First-principles data

GaPSe3S [P1] was studied in r2SCAN+rVV10, where its heat of formation equals -0.39 eV per atom. Within r2SCAN+rVV10 with HSE06 band edges, Bi<sub>i</sub> in Bi<sub>6</sub>TeO<sub>12</sub> [R-3, No. 148] (at the defect's most favorable μ limit) (remark: further charges may be stable) is found to have a defect formation energy with E<sub>F</sub> halfway between the VBM and CBM of 3.97 eV. Within r2SCAN+rVV10, In<sub>Cr</sub> in MgCrF<sub>6</sub> [R-3, No. 148] (1/4 substitution) is found to have a substitution energy E<sub>sub</sub> of 2.72 eV. Within r²SCAN, TaRhAu [Imm2] is found to have an interband contribution to ε<sub>2</sub> at 0.5 eV of 18, an interband contribution to ε<sub>2</sub> at 0.75 eV of 23, an interband contribution to ε<sub>2</sub> at 1 eV of 27, an interband contribution to ε<sub>2</sub> at 1.25 eV of 15, an interband contribution to ε<sub>2</sub> at 1.5 eV of 15 and an interband contribution to ε<sub>2</sub> at 2 eV of 14. WRh<sub>2</sub>Zn [P4/mmm, No. 123] was studied in r²SCAN, where its maximum ρλ over the transport axes equals 9.55 ×10⁻¹⁶ Ω m². magnesium selenite (MgSeO<sub>3</sub>) [Pnma, No. 62] was studied in r²SCAN, where its B/G equals 1.82, its longitudinal sound velocity equals 6.17 km s⁻¹, its speed of sound (transverse waves) equals 3.48 km s⁻¹, its average speed of sound equals 3.87 km s⁻¹, its Debye characteristic temperature equals 480 K and its minimal lattice thermal conductivity (k<sub>min</sub>) equals 1.3 W/mK. In the lab, La2FeS4 (monoclinic superstructure) shows a density of 4.98 g/cm³ (X-ray density, X-ray diffraction). Within r2SCAN+rVV10, La<sub>2</sub>FeS<sub>4</sub> [P2<sub>1</sub>/m, No. 11] is found to have a ρ<sub>calc</sub> of 4.80 g/cm³, a ΔE vs. competing phases of 14 meV/atom and a cohesive energy of 5.62 eV per atom. Within r2SCAN+rVV10, KAuH3 [P4/mbm] is found to have a net magnetic moment μ of 0.00 μB per atom. the Ba(NO<sub>3</sub>)Cl (001) surface [Pnma, No. 62] (O termination above N) was studied in r²SCAN, where its Δz of surface O (positive away from the slab center) equals 0.25 Å. MnCoZn<sub>4</sub> [C2/m, No. 12] was studied in r²SCAN, where its net magnetic moment μ equals 0.00 μB per atom. LiGaHfBr<sub>6</sub> [P-31c, No. 163] was studied in HSE, where its computed energy band gap equals 2.79 eV. Within r²SCAN, CaMgNi [P-62m, No. 189] is found to have a density of electronic states at ε<sub>F</sub> of 0.42 per eV per atom.